Computed values

| Formula | Symmetry | Functional | Result |
|---|---|---|---|
| La2Sc | Cmcm | r2SCAN | cell volume 398.6 Å³; number of formula units Z 4 |
| AlN$_{4}$Sc$_{4}$ | I4/m, no. 87 | r2SCAN | conventional cell volume 216.0 Å³; number of formula units Z 2; volume per atom 12.00 Å³ |
| B$_{3}$Fe$_{2}$Mn | Cmcm, no. 63 | r2SCAN | cell volume (Z = 4) 197.0 Å³; volume per atom 8.210 Å³ |
| CuNb | P4/mmm, no. 123 | r2SCAN | unit cell volume (Z = 1) 29.67 Å³ |
| AlO$_{8}$RbTi$_{3}$ | Cm, no. 8 | r2SCAN | unit-cell volume (Z = 2) 297.7 Å³; volume per atom 11.45 Å³ |
| AlCCr$_{2}$ MAX phase | - | PBEsol | conventional cell volume 86.24 Å³; number of atoms in the cell 8 |
| Br$_{2}$IIn | C2/m, no. 12 | r²SCAN+rVV10 | unit-cell volume 279.1 Å³; number of formula units Z 2; volume per atom 34.88 Å³ |
| wurtz-stannite AgCd$_{2}$GaS$_{4}$ | - | LAK | unit cell volume (16 atoms) 394.2 Å³; volume per atom 24.64 Å³ |
| Cl$_{6}$K$_{2}$W | Fm-3m, no. 225 | PBE | unit-cell volume 991.5 Å³; number of formula units Z 4 |
| TaNb4S4 | I4/m | PBEsol | volume of the unit cell 302.6 Å³; number of formula units Z 2 |
| NTa$_{3}$Zn$_{3}$ | Fd-3m, no. 227 | r2SCAN | unit cell volume 1548 Å³; number of atoms in the cell 112 |
| CuGa$_{2}$Pt | I-4m2, no. 119 | r2SCAN | unit cell volume (Z = 2) 112.1 Å³ |
| AuCuTe$_{4}$V$_{2}$ | P-6m2, no. 187 | PBE | volume of the conventional unit cell (Z = 1) 224.3 Å³; volume per atom 28.04 Å³ |
| InMg$_{2}$Zn | Cmmm, no. 65 | vdW-DF3-opt1 | conventional cell volume 160.3 Å³; number of formula units Z 2 |
| AuCuInSn$_{2}$ | P3m1, no. 156 | TM | cell volume V (5 atoms) 108.7 Å³ |
| TaWN | P31m | PBEsol | volume of the conventional unit cell (Z = 3) 113.5 Å³ |
| δ-Al$_{3}$Pd$_{2}$ | - | EAM (force field) | unit cell volume 88.52 Å³; number of formula units Z 1 |
| Br$_{6}$K$_{2}$LiSc | Fm-3m, no. 225 | r²SCAN+rVV10 | unit-cell volume 1175 Å³; number of formula units Z 4 |
| HgInAsSe | R3m | PBEsol | unit cell volume (hexagonal axes, 12 atoms) 343.3 Å³; volume per atom 28.61 Å³ |
| BeSe$_{2}$Te$_{2}$Zn$_{3}$ | Pmm2, no. 25 | PBEsol | unit cell volume (8 atoms) 189.0 Å³; volume per atom 23.63 Å³ |
| Co$_{2}$RuSi$_{6}$ | P-3m1, no. 164 | LDA | conventional cell volume (9 atoms) 116.6 Å³ |
| bismite (Bi$_{2}$O$_{3}$) | - | PBEsol | cell volume (20 atoms) 324.6 Å³ |
| Al$_{2}$Np | Fd-3m, no. 227 | LDA | unit cell volume (Z = 8) 433.6 Å³ |
| Li2SnO3 | Cmmm | SevenNet-0 (machine-learned potential) | unit cell volume (12 atoms) 129.4 Å³ |
| Al$_{2}$FeNO$_{6}$Sc$_{2}$ | P6$_{3}$mc, no. 186 | r²SCAN+U | conventional cell volume 254.9 Å³; number of formula units Z 2 |
| In$_{3}$Ni$_{2}$ | P-3m1, no. 164 | PBE | unit cell volume (5 atoms) 91.35 Å³; volume per atom 18.27 Å³ |
| Ag$_{2}$K$_{3}$NaP$_{2}$ | Pm, no. 6 | r²SCAN+rVV10 | volume of the unit cell 209.0 Å³; number of formula units Z 1 |
| AsCoSb | P2$_{1}$/c, no. 14 | r2SCAN | volume of the unit cell (12 atoms) 210.8 Å³ |
| AgCa$_{8}$Cu$_{3}$ | P422, no. 89 | HSE06 | unit cell volume (12 atoms) 366.2 Å³ |
| Sc$_{2}$Th | R-3m, no. 166 | r2SCAN | conventional cell volume (hexagonal axes, Z = 3) 243.8 Å³ |
| CrCs$_{4}$Se$_{4}$ | I-42m, no. 121 | PBEsol | unit-cell volume (Z = 2) 703.2 Å³; volume per atom 39.06 Å³ |
| Cl$_{6}$RaSn | R-3, no. 148 | r²SCAN+SOC | cell volume V (hexagonal axes) 657.0 Å³; number of formula units Z 3 |